First-principles data

| compound | space group | theory | conventional cell volume (32 atoms) [Å³] |
|---|---|---|---|
| AgPd12Na3 | #229 | r2SCAN | 498.9 |